First-principles data

When TaYC2 [Pnma] is calculated with DFT-r2SCAN, the density of states at the Fermi level is 0.24 per eV per atom.